Calculated properties

When orthorhombic Ti₃GeO₈ (space group Immm, orthorhombic) is calculated with HSE06 hybrid DFT, the computed E_gap is 3.13 eV.
When triclinic C₁₀H₃Br₂Cl₂IN₂ (space group P1, triclinic) is calculated with r2SCAN+rVV10, the computed E_gap is 3.31 eV.
We ran HSE06 hybrid DFT on rhombohedral ordered Mg₀.₇₅Hg₀.₂₅S₀.₅Se₀.₅ (space group R3m, rhombohedral) and found that its computed E_gap is 2.13 eV.
When orthorhombic Rb₂LiCaCl₅ (space group Cmc2₁, orthorhombic) is calculated with HSE06 hybrid DFT, the computed E_gap is 6.56 eV.
When trigonal ordered CuS₀.₂₅Se₀.₂₅Te₀.₅ (space group P3m1, trigonal) (+3% biaxial strain in the (10-10) plane) is calculated with r2SCAN meta-GGA, the computed E_gap is 0.00 eV.
When tetragonal Cu₄HgO₅ (space group I4/m, tetragonal) is calculated with DFT (PBEsol), the computed E_gap is 0.00 eV.
We ran HSE06 hybrid DFT on Ga7P5Sb2 (space group R3m) and found that its computed E_gap is 0.59 eV.
When trigonal ordered Mg₀.₂₅Cd₀.₅Hg₀.₂₅Se (space group P3m1, trigonal) (on the lattice of MgCd2HgS4) is calculated with HSE06 hybrid DFT, the computed E_gap is 1.49 eV.
We ran HSE06 hybrid DFT on cubic Cs₂YbFe(CN)₆ (space group Fm-3m, cubic) and found that its computed E_gap is 2.57 eV.
When monoclinic SnVO₂ (space group C2/m, monoclinic) is calculated with HSE06 hybrid DFT, the computed E_gap is 0.00 eV.
When the (100) surface of Mg2C3 (space group Pnnm) (13.2 Å film) is calculated with r2SCAN meta-GGA, the computed E_gap is 1.47 eV.
We ran r2SCAN+D3(BJ) on rhombohedral Nb₃MoS₈ (space group R3m, rhombohedral) (-1.5% biaxial strain in the (0001) plane) and found that its computed E_gap is 0.00 eV.
We ran r2SCAN+rVV10 on monoclinic KTa₂Te₄ (space group C2/m, monoclinic) and found that its computed E_gap is 0.00 eV.
When W4Co8NiPt3 (space group I4/mmm) is calculated with DFT (PBEsol), the computed E_gap is 0.00 eV.
When cubic CaPd₃Ti₄O₁₂ (space group Im-3, cubic) is calculated with HSE06 hybrid DFT, the computed E_gap is 2.14 eV.
We ran HSE06 hybrid DFT on rhombohedral manganese hexafluorosilicate (space group R-3, rhombohedral) and found that its computed E_gap is 6.92 eV.
We ran HSE06 hybrid DFT on orthorhombic BaAg₂SbSe₄ (space group I222, orthorhombic) and found that its computed E_gap is 0.18 eV.
When orthorhombic copper strontium tin selenide (space group I222, orthorhombic) is calculated with r2SCAN+rVV10, the computed E_gap is 0.38 eV.
We ran r2SCAN meta-GGA on a film with its surfaces parallel to the (010) planes of diiron carbide (about 10 Å thick, with Mn for the outermost Fe) and found that its computed E_gap is 0.00 eV.
When trigonal YZrONS (space group P-3m1, trigonal) is calculated with HSE06 hybrid DFT, the computed E_gap is 2.33 eV.
We ran DFT-LDA on cubic Lu₃Al (space group Pm-3m, cubic) (on the lattice of La3Al) and found that its computed E_gap is 0.00 eV.
When orthorhombic PbMg₂ZnTe₄ (space group Pmm2, orthorhombic) is calculated with HSE06 hybrid DFT, the computed E_gap is 1.57 eV.
When triclinic C₂H₇N₁₁ (space group P-1, triclinic) is calculated with r2SCAN+rVV10, the computed E_gap is 3.74 eV.
We ran r2SCAN meta-GGA on K2TlYO4 (space group P2/m) and found that its computed E_gap is 1.83 eV.